DFT results

We ran DFT-r2SCAN on LiCu6 (R-3) and found that its phonon-limited resistivity at 300 K along the most conductive direction (r2SCAN, with any spin-orbit correction) is 3.03 μΩ·cm.
We ran DFT-r2SCAN on Li₄Cu₂Ag₃ (No. 2) and found that its phonon-limited resistivity at 300 K along the most conductive direction (r2SCAN, with any spin-orbit correction) is 7.03 μΩ·cm.